Simulation summary

We ran r²SCAN+rVV10 on PdF5 (C2/c) and found that its hydrostatic pressure coefficient of the energy gap is -35.7 meV/GPa, its calculated dE_g/d ln V is 0.87 eV, its calculated V(∂E_g^dir/∂V) is 0.78 eV, its normalized volume derivative of the magnetic moment, (V/M)(dM/dV) is 0.06 and its bulk modulus B is 24.3 GPa.
We ran DFT-r2SCAN on Tb3Ni6Ga2 (Im-3m) and found that its average Bader volume of Tb is 18.2 Å3, its average Bader volume of Ni is 14.0 Å3 and its average Bader volume of Ga is 16.8 Å3.
When K2CaCeO4 (P2/m) is calculated with DFT-r2SCAN, the distance to the convex hull is 2 meV/atom, the atomization energy per atom is 5.17 eV atom⁻¹ and the calculated density is 4.04 g/cm3.
We ran optPBE-vdW on Ir3Ge4 (R-3m) and found that its ΔH_f is -0.19 eV atom⁻¹.
We ran B3LYP on spherocobaltite (cobalt carbonate) and found that its μ_spin(Co) is 2.64 μB.
We ran DFT-r2SCAN on Ca2AgN (R3m) and found that its absorptive part of the interband relative permittivity at 3 eV is 8.1 and its absorptive part of the interband relative permittivity at 5 eV is 2.6.
When LaAu4Zn9 (I4/mcm) is calculated with DFT-r2SCAN, the La 5d electron count per atom (filled states) is 2.6, the normalized first moment of the occupied La 5d projected density of states about E_F is -2.18 eV, the La 4f electron count per atom (filled states) is 0.2, the normalized first moment of the occupied La 4f projected density of states about E_F is -1.55 eV, the Au 5d electron count per atom (filled states) is 9.7 and the normalized first moment of the occupied Au 5d projected density of states about E_F is -5.06 eV.
We ran DFT-r2SCAN on Sc2Te (P63mc) and found that its lowest optical phonon frequency at Γ (imaginary shown as negative) is 52.11 cm⁻¹.
We ran r²SCAN+rVV10 on WReS2Se2 (P-6m2) and found that its ΔH_f is -0.50 eV atom⁻¹.
We ran r²SCAN+rVV10 with HSE06 band edges on the Sn_In defect in AgCd2InS4 (I-42m) (remark: further charges may be stable) and found that its number of unpaired electrons (q = +1) is 0.00 and its number of unpaired electrons (q = 0) is 1.
We ran DFT-r2SCAN on MnPd7Ge2 (I4/mmm) and found that its G-modulus is 51.3 GPa, its Young modulus is 139 GPa, its Poisson's coefficient ν is 0.35, its calculated density is 9.94 g/cm3, its bulk modulus B is 157 GPa and its elastic anisotropy index Aᵁ is 0.26.
We ran DFT-r2SCAN on Gd5Sn3O (P63/mcm) and found that its Sn 5p electron count per atom (filled states) is 3.0, its normalized first moment of the occupied Sn 5p projected density of states about E_F is -1.85 eV, its O 2p electron count per atom (filled states) is 4.9 and its normalized first moment of the occupied O 2p projected density of states about E_F is -5.06 eV.
Measurements on LiNO3 (R-3c) find a formation enthalpy of -483.1 kJ/mol (298 K). We ran DFT-r2SCAN on lithium nitrate (LiNO3) (R-3c) and found that its ΔH_f is -1.03 eV atom⁻¹.
When K3CePu2S6 (C2/m) is calculated with r²SCAN+rVV10, the volume is 27.2 A^3/atom.
We ran MACE-MPA-0 (machine-learned potential) on MgFeNi2C (P4/mmm) (-1% uniaxial strain along [100]) and found that its lowest optical phonon frequency at Γ (imaginary shown as negative) is 102.7 cm⁻¹.
When ZrV2N (Cmmm) is calculated with HSE03, the calculated bandgap is 0.00 eV.
When TiPd3Au4 (Immm) is calculated with DFT-r2SCAN, the width of the hyperbolic frequency range is 0.00 eV and the interband ε_2 averaged over 800–2500 nm is 38.
When C4H8BNaO4 (C2/c) is calculated with r²SCAN+rVV10, the bulk modulus divided by modulus of rigidity is 1.99, the v_l is 3.82 km s⁻¹, the transverse acoustic velocity is 2.09 km s⁻¹, the v_m is 2.34 km s⁻¹, the Θ_D is 339 K and the minimal lattice thermal conductivity (k_min) is 1.1 W/mK.
When Sc3Ni4Ge2Si2 (Immm) is calculated with DFT-r2SCAN, the plasma energy is 2.70 eV, the Fermi velocity v_F (rms) is 3.14 ×10⁵ m/s, the λ × ρ_0 is 23.3 ×10⁻¹⁶ Ω m², the minimum plasma frequency is 2.09 eV, the largest intraband plasma frequency is 3.40 eV and the resistivity–mean free path product along the best axis is 16.5 ×10⁻¹⁶ Ω m².
When GaAl3S6 (P1) is calculated with DFT-r2SCAN, the calculated density is 2.60 g/cm3, the formation energy with respect to competing phases is 5 meV/atom and the atomization energy per atom is 4.27 eV atom⁻¹.
When Ba2CdTe2F2 (P-4m2) is calculated with r²SCAN+rVV10 shifted to the HSE06 gap, the refractive index at 589 nm (E ⊥ c) is 2.49 and the refractive index at 589 nm for light polarized along c is 2.39.
When PtIn6Ge2 (P-62m) is calculated with DFT-r2SCAN, the plasma energy is 5.52 eV, the Fermi velocity v_F (rms) is 8.21 ×10⁵ m/s, the λ × ρ_0 is 14.2 ×10⁻¹⁶ Ω m², the minimum plasma frequency is 5.23 eV, the largest intraband plasma frequency is 6.05 eV and the resistivity–mean free path product along the best axis is 12.9 ×10⁻¹⁶ Ω m².
When Ag5Au4Zn4 (I4/m) is calculated with DFT-r2SCAN, the σ_abs/V for a small spherical nanoparticle in water at λ = 400–700 nm is 23 μm²/μm³ and the σ_abs/V for a small spherical nanoparticle in water at λ = 700–1350 nm is 1.3 μm²/μm³.
When the (11-20) surface plane of Sc2InSe (R-3m) (film 3.6 angstroms in thickness) is calculated with DFT-r2SCAN, the average nearest-neighbour interatomic distance is 2.692 Å, the film thickness measured between the outermost atomic centers is 2.115 Å and the minimum interatomic distance is 2.651 Å.